{"formula": "Mo3Re2S7Te3", "sg": "Cm", "case": "sheet, 1 layer", "xc": "r2SCAN+D3(BJ)", "cleavage energy [J/m²]": 0.5}
{"formula": "Hf3Zr2S9Te", "sg": "Cm", "case": "isolated sheet, 2 monolayers", "xc": "HSE06+D3", "cleavage energy [J/m²]": 0.2}
{"formula": "TaW2S6", "sg": "Cm", "case": "isolated sheet, 2 monolayers", "xc": "r2SCAN+D3(BJ)", "cleavage energy [J/m²]": 0.5}
{"formula": "BiSF", "sg": "Pnma", "case": "isolated sheet, 3 monolayers", "xc": "rVV10", "cleavage energy [J/m²]": 0.8}
{"formula": "Ge6SnSe8", "sg": "R-3", "case": "isolated sheet, 2 monolayers", "xc": "r2SCAN+rVV10", "cleavage energy [J/m²]": 0.3}
{"formula": "Na2PtI6", "sg": "R-3", "case": "sheet, 2 layers", "xc": "r2SCAN+D3(BJ)", "cleavage energy [J/m²]": 0.2}
{"formula": "BiTeSe4", "sg": "P-1", "case": "isolated sheet, number of layers: 1", "xc": "DFT (LDA)", "cleavage energy [J/m²]": 0.3}
{"formula": "SnGeS2Se2", "sg": "P21/m", "case": "sheet, 4 layers", "xc": "r2SCAN+rVV10", "cleavage energy [J/m²]": 0.3}